Calculated properties

WC predicts that Ru₂Co₄InAl in R3̄m (remark: another spin order may be lower) has a net moment of 8.63 μB/formula unit.

DFT (PBEsol) predicts that dirubidium manganese tetrachloride (Rb₂MnCl₄) in I4/mmm (remark: other calculations of this phase find no net moment) has a net moment of 5.00 μB/formula unit.

DFT (r2SCAN) gives MnVO2F4 in P31 (remark: another spin order may be lower) a net moment of 4.0 μB/formula unit.

WC gives VTa₅Pt₂ in P4̄m2 a net moment of 0.53 μB/formula unit.

DFT (r2SCAN) predicts that strontium monoaluminate (SrAl₂O₄) in Pnma has a net moment of 0.00 μB/formula unit.

DFT (r2SCAN) predicts that La₃Ga₅VO₁₄ in P321 (remark: another spin order may be lower) has a net moment of 0.99 μB/formula unit.

DFT (r2SCAN) gives BeSi₂As₂ in I4̄m2 a net moment of 0.00 μB/formula unit.

DFT (r2SCAN) predicts that LaMg2Ag in R-3m has a net moment of 0.00 μB/formula unit.

DFT (r2SCAN) predicts that SrCu₃Al₂ in Pnma has a net moment of 0.00 μB/formula unit.

r²SCAN+U gives NiPd₂O₃ in R3̄m a net moment of 0.11 μB/formula unit.

r²SCAN+rVV10 predicts that Sc2(SeO3)3 in R3m has a net moment of 0.00 μB/formula unit.

r²SCAN+rVV10 predicts that niobium(IV) sulfide (NbS₂) in P6̄2c (remark: the magnetic order is undecided) has a net moment of 0.85 μB/formula unit.